Experiment gives BiPtSe (pyrite type) a band gap of 0 eV (a metal, no gap).
Task: estimate the hybrid DFT (HSE06) result for BiPtSe in P2₁3.
Answer: theoretical energy gap 0.0 eV

Task: estimate the hybrid DFT (HSE06) result for a Sb substitutional on Ge in Hg₂Ge₂AsP₃ in C2.
Answer: (+/0) CTL above the VBM 0.49 eV and (+/0) CTL below the CBM 0.00 eV

Task: estimate the DFT (r2SCAN) result for In₅P₄As in Imm2.
Answer: E_form -0.4 eV per atom

Q: What does r2SCAN+rVV10 give for botallackite (Cu₂(OH)₃Cl) (T/K = 300)?
A: The median phonon group velocity (heat-carrying modes) is 2.6 km s⁻¹ and the median phonon lifetime (heat-carrying modes) is 7.3 ps.

Task: estimate the DFT (r2SCAN) result for a (0001) slab of Ca₂LaCu₆ in P6/mmm (6 Cu termination above Ca₂La).
Answer: work function φ 4.4 eV

Task: estimate the DFT (r2SCAN) result for Mg2Pt5CuB2 in P4/mbm.
Answer: R at λ = 450 nm 49 %, R at λ = 550 nm 56 %, R at λ = 633 nm 58 % and R at λ = 650 nm 58 %

Q: What does DFT (r2SCAN) give for CaSc3Pt4 in P4/mmm?
A: The density of states at the Fermi level is 0.48 per eV per atom.

Task: estimate the DFT (r2SCAN) result for Ni2GeP in Pnma.
Answer: theoretical energy gap 0.0 eV

Q: What does DFT (r2SCAN) give for La₂MgS₃ in P3̄m1?
A: The La 5d electron count per atom (filled states) is 2.1, the La 4f electron count per atom (filled states) is 0.2, the La 4f-band center vs. E_F (occupied states) is -2.76 eV, the S 3p electron count per atom (filled states) is 4.8 and the S 3p-band center vs. E_F (occupied states) is -4.61 eV.

Task: estimate the r2SCAN + spin-orbit coupling result for electrons in SrAg2GeSeS3 in P1 (remark: The undoped crystal's own electrons and holes change the coefficient by 10 μV/K or more up to 10¹⁸ per cm³ at 900 K, and the second set's often at heavier doping and lower temperature too. Those values hang on the gap, and on giving electrons and holes the same relaxation time. r2SCAN usually makes a gap too narrow. HSE06 gives these bands a gap of 1.25 eV).
Answer: maximum power factor per unit relaxation time (PF/τ) at room temperature 5.8 ×10¹⁰ W/(m K² s), maximum power factor per unit relaxation time (PF/τ) at 600 K 18 ×10¹⁰ W/(m K² s) and maximum power factor per unit relaxation time (PF/τ) at 900 K 28 ×10¹⁰ W/(m K² s)

Q: What does DFT (r2SCAN) give for NdAlO₃ in R3̄c?
A: The highest polar longitudinal optical phonon frequency is 751 cm⁻¹.

Task: estimate the hybrid DFT (HSE06) result for a Ta self-interstitial in trirutile-type MgTa₂O₆.
Answer: (5+/3+) CTL above the VBM 3.28 eV, (5+/3+) CTL below the CBM 1.12 eV, (+/0) CTL above the VBM 3.82 eV and (+/0) CTL below the CBM 0.59 eV

Task: estimate the r2SCAN+U result for layered LiCoO2 in R-3m (at 600 K).
Answer: a-axis lattice thermal conductivity of a single 100 nm grain 14 W/mK, intragranular κ_lat along the b axis (grain size 100 nm) 14 W/mK and lattice contribution to the thermal conductivity along c within one grain of size 100 nm 2.9 W/mK

Q: What does r2SCAN + spin-orbit coupling give for n-type conduction in Pr₂O₂Se in P3̄m1?
A: The Seebeck coefficient S at T = 900 K and doping concentration 1e+18 cm⁻³ is -640 uV/K, the Seebeck coefficient S at T = 900 K and doping concentration 1e+19 cm⁻³ is -442 uV/K, the Seebeck coefficient S at T = 900 K and doping concentration 1e+20 cm⁻³ is -249 uV/K and the Seebeck coefficient S at T = 900 K and doping concentration 1e+21 cm⁻³ is -94 uV/K.

Task: estimate the DFT (r2SCAN) result for CaNiGa₂ in Cmcm.
Answer: resistivity temperature coefficient α at room temperature 0.36 % per K, resistivity ρ at T = 77 K 3.0 micro-ohm cm, resistivity of a 8 nm nanowire along the most favorable of the three axes at room temperature 23 micro-ohm cm, current-weighted electron mean free path at room temperature 7.6 nm, Drude relaxation time at room temperature 11 fs and Wiedemann–Franz electronic thermal conductivity at room temperature 41 W/mK

Q: What does DFT (r2SCAN) give for C on O's site next to P on Si's site in alpha-quartz SiO2 in P3221 (remark: C_O–P_Si(-1) is lower with its parts further apart)?
A: The complex binding energy (energy cost of separating the pair) for C_O[2−] + P_Si[+] -> (C_O-P_Si)[−] is 3.19 eV.